{"formula": "Mg3P2", "sg": "P-3m1", "xc": "PBEsol", "unit-cell volume (5 atoms) [Å³]": 96.04, "volume per atom [Å³]": 19.21}
{"formula": "CrTaN2", "sg": "R-3m", "xc": "MACE-MPA-0 (machine-learned potential)", "unit-cell volume (hexagonal axes) [Å³]": 114.6, "number of formula units Z": 3}
{"formula": "Cu5SnSb", "sg": "P4/mmm", "xc": "vdW-DF3-opt1", "unit-cell volume (Z = 1) [Å³]": 108.8}
{"formula": "Y2AgAu3In2", "sg": "P-4m2", "xc": "PET-MAD-S 1.6 (machine-learned potential)", "unit-cell volume [Å³]": 169.1, "number of formula units Z": 1}
{"formula": "In15IrO24", "sg": "R-3", "xc": "HSE06", "unit-cell volume (hexagonal axes, 120 atoms) [Å³]": 1547}
{"formula": "Cs2AgScF6", "sg": "Fm-3m", "xc": "r2SCAN", "unit-cell volume [Å³]": 722.0, "number of atoms in the cell": 40, "volume per atom [Å³]": 18.05}
{"formula": "Na2MnSe2S", "sg": "C2/m", "xc": "r2SCAN", "unit-cell volume [Å³]": 498.7, "number of formula units Z": 4}
{"formula": "KAgCa2Cl6", "sg": "Pmmn", "xc": "r2SCAN+rVV10", "unit-cell volume (Z = 2) [Å³]": 502.4, "volume per atom [Å³]": 25.12}
{"formula": "Ge2MoF8", "sg": "P-1", "xc": "r2SCAN+U+rVV10", "unit-cell volume (11 atoms) [Å³]": 155.8}
{"formula": "Ca2AgAu", "sg": "Amm2", "xc": "PET-OMAD-S (machine-learned potential)", "unit-cell volume [Å³]": 199.8, "number of atoms in the cell": 8, "volume per atom [Å³]": 24.97}
{"formula": "Zr3MoW2Si3", "sg": "Amm2", "xc": "optPBE-vdW", "unit-cell volume [Å³]": 307.2, "number of atoms in the cell": 18}
{"formula": "Ba4O3", "sg": "P-43m", "xc": "N12", "unit-cell volume (Z = 1) [Å³]": 217.5, "volume per atom [Å³]": 31.07}
{"formula": "MgCePd", "sg": "P-62m", "xc": "PET-OMat-S (machine-learned potential)", "unit-cell volume [Å³]": 206.9, "number of formula units Z": 3}
{"formula": "MgHg4Te5", "sg": "I-4m2", "xc": "r2SCAN+rVV10", "unit-cell volume (20 atoms) [Å³]": 689.8}
{"formula": "In2Al3P2As3", "sg": "R3m", "xc": "GFN1-xTB (tight binding)", "unit-cell volume (hexagonal axes) [Å³]": 700.3, "number of formula units Z": 3}
{"formula": "Sr2Fe3RhSi4", "sg": "P-4m2", "xc": "r2SCAN", "unit-cell volume [Å³]": 176.2, "number of atoms in the cell": 10, "volume per atom [Å³]": 17.62}
{"formula": "Sr5Al6O14", "sg": "Cmc2_1", "xc": "HSE06", "unit-cell volume (100 atoms) [Å³]": 1391, "volume per atom [Å³]": 13.91}
{"formula": "Be4SeS3", "sg": "I4mm", "xc": "HSE06+D3", "unit-cell volume [Å³]": 267.8, "number of formula units Z": 2}
{"formula": "Al3NP2", "sg": "Imm2", "xc": "HSE06", "unit-cell volume (Z = 2) [Å³]": 197.0}
{"formula": "Lu(OH)Se·H2O", "sg": "Pmm2", "xc": "r2SCAN+rVV10", "unit-cell volume (7 atoms) [Å³]": 78.33}
{"formula": "SnSi7", "sg": "P-4m2", "xc": "PBEsol", "unit-cell volume [Å³]": 173.1, "number of formula units Z": 1}
{"formula": "KTl2Sb", "sg": "Cmcm", "xc": "r2SCAN+rVV10", "unit-cell volume [Å³]": 539.4, "number of atoms in the cell": 16}
{"formula": "bcc Fe", "sg": "Im-3m", "xc": "PBE0", "unit-cell volume [Å³]": 24.62, "number of atoms in the cell": 2, "volume per atom [Å³]": 12.31}
{"formula": "Cd5S2Se2Te", "sg": "Imm2", "xc": "PET-MAD-S 1.6 (machine-learned potential)", "unit-cell volume [Å³]": 570.7, "number of formula units Z": 2}
{"formula": "Ta4WC2N3", "sg": "P3m1", "xc": "r2SCAN", "unit-cell volume (Z = 1) [Å³]": 108.5}
{"formula": "Pb2Mn2S3Te", "sg": "Pm", "xc": "r2SCAN+rVV10", "remark": "not the ground state", "unit-cell volume [Å³]": 225.0, "number of formula units Z": 1}
{"formula": "AlB2P2As", "sg": "I-4m2", "xc": "PET-OMAD-S (machine-learned potential)", "unit-cell volume [Å³]": 179.3, "number of atoms in the cell": 12}
{"formula": "SrRu2GeAs", "sg": "Cm", "xc": "PET-OMAD-S (machine-learned potential)", "unit-cell volume [Å³]": 562.7, "number of atoms in the cell": 30, "volume per atom [Å³]": 18.76}
{"formula": "Cu2AsF", "sg": "P2_1", "xc": "r2SCAN+rVV10", "unit-cell volume (Z = 6) [Å³]": 391.2}
{"formula": "C4H10O", "sg": "P1", "xc": "SevenNet-0+D3(BJ) (machine-learned potential)", "unit-cell volume (30 atoms) [Å³]": 234.2}
{"formula": "MgScIrNi", "sg": "F-43m", "xc": "HISS", "unit-cell volume [Å³]": 241.2, "number of formula units Z": 4}
{"formula": "Fe4Co5", "sg": "I4/mmm", "xc": "PBEsol", "unit-cell volume (18 atoms) [Å³]": 196.2}